DFT results

At the r2SCAN+D3(BJ) level, ZrMo3S6Te2 in P3m1 shows a conventional cell volume (Z = 1) of 247.3 Å³. According to DFT-PBEsol, HfZrGe2Se8 in I-4 has a conventional cell volume of 536.7 Å³, a number of formula units Z of 2 and a volume per atom of 22.36 Å³. At the r2SCAN+rVV10 level, LiAgAs2Te4 in Cm shows a conventional cell volume (Z = 2) of 425.9 Å³. At the DFT-PBEsol level, Nb4AlGeC2 in P-6m2 shows a conventional cell volume (8 atoms) of 113.5 Å³. According to rVV10, MoSnS2Se2 in Pm has a conventional cell volume of 142.0 Å³ and a number of formula units Z of 1. At the DFT (r2SCAN) level, ZrNb2C3 in Immm shows a conventional cell volume (12 atoms) of 141.5 Å³ and a volume per atom of 11.79 Å³. At the SevenNet-0 (machine-learned potential) level, ScIn2GaN4 in Cm shows a conventional cell volume of 233.4 Å³ and a number of atoms in the cell of 16. According to PET-OMAD-S (machine-learned potential), Al7N3P3As in Imm2 has a conventional cell volume of 439.0 Å³ and a number of atoms in the cell of 28. According to DFT (r2SCAN), Cs2AgGeCl5 in Cm has a conventional cell volume of 1146 Å³ and a number of atoms in the cell of 36. According to DFT (r2SCAN), LiNb8B3O8 in P-3m1 has a conventional cell volume (20 atoms) of 258.2 Å³. At the MACE-MPA-0 (machine-learned potential) level, Ni2FePt in P4/mmm shows a conventional cell volume of 50.13 Å³ and a number of formula units Z of 1. At the rev-vdW-DF2 level, SnC in Imm2 shows a conventional cell volume (12 atoms) of 214.3 Å³ and a volume per atom of 17.86 Å³. According to DFT (r2SCAN), U2Sb3As in P-4m2 has a conventional cell volume of 159.0 Å³, a number of formula units Z of 1 and a volume per atom of 26.50 Å³. At the AM05 level, HfMo2Si6 in C222 shows a conventional cell volume (18 atoms) of 251.0 Å³ and a volume per atom of 13.94 Å³. At the PET-OMat-S (machine-learned potential) level, PbCd6S7 in R3m shows a conventional cell volume (hexagonal axes) of 1151 Å³ and a number of atoms in the cell of 42. At the MACE-MPA-0 (machine-learned potential) level, Y3As2Bi in P-3m1 shows a conventional cell volume of 161.6 Å³ and a number of formula units Z of 1. At the DFT-PBEsol level, MgZnP2 in P4/mmm shows a conventional cell volume of 67.64 Å³, a number of formula units Z of 1 and a volume per atom of 16.91 Å³. According to DFT-PBEsol, AgAsSe in P-3m1 has a conventional cell volume of 150.3 Å³, a number of formula units Z of 2 and a volume per atom of 25.05 Å³. According to GFN1-xTB (tight binding), W3MoS2Se6 in P3m1 (remark: doubtful: it relaxed to a cell whose proportions differ from the given one's by over 8%) has a conventional cell volume of 221.7 Å³ and a number of formula units Z of 1. According to DFT (r2SCAN), MnAgZn2 in Fm-3m has a conventional cell volume of 238.9 Å³, a number of atoms in the cell of 16 and a volume per atom of 14.93 Å³. According to DFT-PBE, Tb3Sc2Mn9Si7 in Pm has a conventional cell volume (21 atoms) of 329.7 Å³. At the DFT (r2SCAN) level, cubic SrTiO3 shows a conventional cell volume (Z = 1) of 59.65 Å³. At the r2SCAN+rVV10 level, PbAu2O5 in Imma shows a conventional cell volume (Z = 4) of 508.2 Å³. At the OFR2 level, Nb7V in I4/mmm shows a conventional cell volume of 274.0 Å³ and a number of atoms in the cell of 16. According to HISS, TiMoHfO9 in P4mm (remark: doubtful: the cell isn't fully relaxed) has a conventional cell volume of 181.2 Å³ and a number of atoms in the cell of 12. At the DFT (r2SCAN) level, Re3Ni in P63/mmc shows a conventional cell volume (8 atoms) of 108.6 Å³. According to PBE0, La2Ti2O7 in P21 has a conventional cell volume (Z = 4) of 557.0 Å³. At the AM05 level, CrOF2 in P4/mmm (remark: not the ground state) shows a conventional cell volume (Z = 1) of 51.33 Å³. According to WC, Na2CuCl3 in P-3m1 has a conventional cell volume (Z = 1) of 118.8 Å³. At the DFT (r2SCAN) level, Ba2PdF6 in Cmce shows a conventional cell volume of 594.0 Å³, a number of formula units Z of 4 and a volume per atom of 16.50 Å³. At the DFT-PBEsol level, LaTlInBiSe4 in P2/m shows a conventional cell volume of 237.0 Å³ and a number of formula units Z of 1. At the r2SCAN+rVV10 level, Li4PrZnSb3 in R3m shows a conventional cell volume (hexagonal axes) of 594.0 Å³ and a number of formula units Z of 3.